DFT results

| crystal | space group | case | functional | remark | result |
|---|---|---|---|---|---|
| Cs5InTe4 | I222, #23 | - | r2SCAN+rVV10 | - | energy of formation -1.13 eV per atom |
| Cl2SSr2 | R-3m, #166 | - | PET-OMat-S+D3(BJ) (machine-learned potential) | without LO-TO splitting | top optical phonon 234 cm⁻¹ |
| In2PAs | P3m1 | -2.4% biaxial strain in the (0001) plane | r²SCAN | - | lowest optical phonon at the zone centre (negative if imaginary) 36.92 cm⁻¹ |
| PuH2CP2O6 | C2/m, #12 | - | r2SCAN+U | - | mean Bader charge (Pu) 2.67 e; mean Bader charge (H) 0.12 e; mean Bader charge (C) -1.40 e; mean Bader charge (P) 3.67 e; mean Bader charge (O) -1.48 e |
| C4Ta3Ti | Pm-3m, #221 | - | GGA-PBEsol | - | volume 10.7 Å³ per atom |
| P0.6Mg0.4O1.9/4H-SiC interface | - | - | r2SCAN with hybrid band edges | a learned potential made the glass | hole barrier 2.449 eV |
| GeP | P-3m1, #164 | - | HSE | - | calculated layer band gap 1.39 eV |
| La3Au3Sb4 | I-43d | - | r²SCAN | - | powder d 23.9 pm/V; largest d with pump and harmonic polarised alike 32.7 pm/V; refractive index 4.756; Miller ratio 0.002 pm/V |
| HfMoSi | Pnma, #62 | - | r²SCAN | - | absorption of a small sphere in water (400 to 700 nm) 11 μm²/μm³; absorption of a small sphere in water (700 to 1350 nm) 4.9 μm²/μm³ |
| FeHf2Si2 | P4/mbm, #127 | - | r²SCAN | - | mean Bader charge (Hf) 1.43 e; mean Bader charge (Fe) -0.27 e; mean Bader charge (Si) -1.30 e |
| CaCrF6In2 | Pmmn, #59 | - | r2SCAN+U shifted to the HSE06 gap | - | refractive index at long wavelengths 1.79; electronic permittivity 3.20; refractive index at 589 nm 1.84; birefringence at long wavelengths 0.021; birefringence at 589 nm 0.024; Abbe number 20 |
| NbTe4Zr2 | C2/m, #12 | - | r2SCAN+rVV10 | - | largest spin moment within a sphere 1.28 μB |
| Cu4GeMg | F-43m, #216 | - | r²SCAN | - | elastic constant (C11) 175 GPa; elastic constant (C12) 88.4 GPa; elastic constant (C44) 63.5 GPa |
| Rb2Sb2Se6Ti | C2/m, #12 | - | r2SCAN+SOC | - | valence spin splitting 0.00 meV; valence spin splitting coefficient α 0.00 eV Å; conduction spin splitting 0.00 meV; conduction spin splitting coefficient α 0.00 eV Å |
| W2B/H-terminated diamond(110) metal-semiconductor junction | - | - | r2SCAN with HSE06 band edges | this method failed its lab check | electron barrier 4.85 eV; hole barrier 0.44 eV |
| RhSc6Se2 | P-62m, #189 | - | r²SCAN | - | site moments (Rh) 0.06 μB |
| Ba6Br3N2Rh | C2/m, #12 | - | r2SCAN+rVV10 | - | mean Bader charge (Ba) 1.28 e; mean Bader charge (Rh) -1.52 e; mean Bader charge (N) -1.85 e; mean Bader charge (Br) -0.83 e |
| Ca2InO6V | P21/c, #14 | free holes | r2SCAN+SOC | - | highest power factor over relaxation time (300 K) 19 ×10¹⁰ W/(m K² s); highest power factor over relaxation time (600 K) 20 ×10¹⁰ W/(m K² s); highest power factor over relaxation time (900 K) 20 ×10¹⁰ W/(m K² s) |
| BaMo2O16P4 | P21/c, #14 | - | r2SCAN+U | - | field gradient Vzz (Ba) 11.8 ×10²¹ V/m²; field gradient's asymmetry (Ba) 0.84; quadrupole coupling size (Ba) 67.1 MHz; highest NQR line (Ba) 37.3 MHz; field gradient Vzz (Mo) 2.90 ×10²¹ V/m²; field gradient's asymmetry (Mo) 0.51 |
| FrMo2O8V | P-3m1, #164 | - | r2SCAN+U | - | electron mass (in the ab plane) 9.9 m_e |
| ordered PbS0.2Se0.8 | C2/m, #12 | - | DFT-LDA | - | volume 26.5 Å³ per atom |
| NaCm2F8 | C2/m | - | r²SCAN | - | formation energy with spin-orbit coupling -3.699 eV/atom; states at Fermi level with spin-orbit coupling 0.66 per eV per atom |
| ordered Mg0.25Hg0.5Zn0.25S | P3m1, #156 | - | MS-PBEl | - | hole mass (harmonic mean over directions) 0.326 m_e |
| CoCr3Mg2S8 | R-3m, #166 | - | r²SCAN | - | elastic constant (C11) 149 GPa; elastic constant (C12) 68.3 GPa; elastic constant (C13) 56.6 GPa; elastic constant (C33) 160 GPa; elastic constant (C44) 32.7 GPa; elastic constant (C14) 12.2 GPa |
| Pb2ZrTiO6 | Cm | - | HSE | - | calculated least direct gap 3.89 eV; calculated band gap with spin-orbit coupling 3.64 eV; calculated least direct gap with spin-orbit coupling 3.64 eV |
| Ag2CdSSe3Si | Cm, #8 | fluorine incorporated on the sulfur sublattice (F_{S}) | r2SCAN+rVV10 with HSE06 band edges | further charges may be stable | zero phonon line (hole capture at charge -1) 0.86 eV; relaxation energy (hole capture at charge -1) 0.26 eV; mean phonon energy (hole capture at charge -1) 26 meV; classical barrier to nonradiative capture (hole capture at charge -1) 0.35 eV; emission peak if radiative (hole capture at charge -1) 0.60 eV; emission width at 300 K (hole capture at charge -1) 0.28 eV |
| AuLa6Pd | I4/mmm, #139 | - | r²SCAN | - | permittivity at 633 nm (ε1) -17; permittivity at 633 nm (ε2) 21 |
| CuRhScZr | F-43m, #216 | - | r²SCAN | - | permittivity at 633 nm (ε1) -1.6; permittivity at 633 nm (ε2) 11 |
| 2H-Se2W | P63/mmc, #194 | vacancy-vacancy pair (V_{W}–V_{W}) | HSE | the host may rearrange around v_W–v_W(-1) | binding energy (positive if they attract) (v_W(-1) + v_W(0) → v_W–v_W(-1)) 2.46 eV |
| P3121 Te(10-10) on R-3m BaGeF6(01-12) | - | - | r2SCAN+rVV10 with HSE06 band edges | - | valence offset (film less substrate) 5.68 eV; conduction offset (film less substrate) -2.47 eV |
| Cu2Au3Al | Cmmm | - | r²SCAN | - | wavelength (dip in reflectance) 460 nm; reflectance (dip in reflectance) 50 % |
| Ca2OsBiO6 | R-3 | -2% biaxial strain in the (0001) plane | HSE12 | doubtful: the result may have an error that comes from the set-up or the analysis | median energy of the optical transitions 7.493 eV |